DFT results

Formula; Space group; Case; Theory; Remark; Result
Co₂FeMn; Fm3̄m; -; r²SCAN; -; "largest local moment 3.14 Bohr magnetons; net magnetization 2.31 T; Fermi-level spin polarization magnitude 29 %; magnetic energy difference ΔE = E_other − E_FM (lowest-energy other order) 243 meV per magnetic atom"
alpha-quartz silicon(IV) oxide; P3₂21; Al-on-Si substitution paired with interstitial F; HSE06; "Al_Si–F_i(0) can rearrange into a lower defect; Al_Si–F_i can rearrange into a lower defect"; M_tot (q = 0) 0 Bohr magnetons
Ag₃NbS₄; P4̄3m; S monovacancy, in the growth that favours it most; r²SCAN+rVV10 with HSE06 band edges; further charges may be stable; "defect formation energy at the valence band maximum (q = +1) 2.36 eV; defect formation energy at the valence band maximum (q = 0) 2.20 eV; defect formation energy at the valence band maximum (q = -1) 4.51 eV; defect formation energy at the valence band maximum (q = -2) 7.51 eV"
Cl₁₀CoPm₆; P1̄; -; r²SCAN+rVV10; 4f levels left out; "E_hull 0.0 meV/atom; ρ 4.37 g/cm3; net magnetisation without the 4f contribution 0.00 μB per formula unit"
AgCsSe₃U; Cmcm; -; r²SCAN+rVV10; -; "cesium 5p occupation number per atom 6.0; cesium 5p band centre (filled states only, valence band top at zero) -8.80 eV; silver 4d occupation number per atom 9.7; silver 4d band centre (filled states only, valence band top at zero) -4.48 eV; uranium 6d occupation number per atom 2.4; uranium 5f occupation number per atom 2.9"
GaInS₂; C2/c; -; r²SCAN+rVV10; -; V/N 24 Å3/atom
YNiGa; Pnma; -; r²SCAN; -; compression modulus 98 GPa
Ba₂Sr₃; R3̄m; -; r²SCAN; -; "minimum Sr–Sr interatomic distance 4.34 angstrom; minimum Ba–Ba interatomic distance 4.41 angstrom"
AlCu₆Y₂; P3̄m1; -; r²SCAN; -; "real permittivity ε′ at 633 nm -14; imaginary part of the dielectric function at 633 nm 13"
BiF₆HgK; P3̄1c; -; r²SCAN shifted to the HSE06 gap; -; "direct absorption edge (α = 1 μm⁻¹) 5.05 eV; calculated absorption onset relative to the band gap 0.06 eV; direct absorption edge (α = 10 μm⁻¹) 5.06 eV; direct optical absorption coefficient α at λ = 589 nm 0.00 per μm; ideal solar cell efficiency for a 0.5 μm thick absorber with direct absorption only 0.0 %"
InAl3STe5; Cm; on the lattice of InSb3STe5; rVV10; doubtful: a control may not isolate what it is meant to, or may not be quite as described; compression modulus 17 GPa
AgCoO₂ (silver cobaltite); P6₃/mmc; -; r²SCAN+U; -; calculated min. direct gap 2.39 eV
Rb2PmHoS4; P2/m; -; r²SCAN+rVV10; 4f levels left out; "E_hull 5 meV/atom; ρ 4.58 g/cm3"
ZnO; P63mc; holes; r²SCAN+SOC; The undoped crystal's own electrons and holes change the coefficient by 10 μV/K or more up to 10¹⁸ per cm³ at 900 K, and the second set's often at heavier doping and lower temperature too. Those values hang on the gap, and on giving electrons and holes the same relaxation time. r2SCAN usually makes a gap too narrow; "300 K Seebeck coefficient when doped to 1e+18 carriers per cubic centimeter 635 μV K⁻¹; 300 K Seebeck coefficient when doped to 1e+19 carriers per cubic centimeter 438 μV K⁻¹; 300 K Seebeck coefficient when doped to 1e+20 carriers per cubic centimeter 250 μV K⁻¹; 300 K Seebeck coefficient when doped to 1e+21 carriers per cubic centimeter 98 μV K⁻¹"
CeN₆Sr₃Th₂; C2/m; -; r²SCAN; -; V/N 18 Å3/atom
BaBPO5; P3221; N on O's site, site 6c at 0.14 0.32 0.96; r²SCAN with HSE06 band edges; -; "(1-/0) CTL above the VBM 2.36 eV; (1-/0) CTL below the CBM 5.17 eV"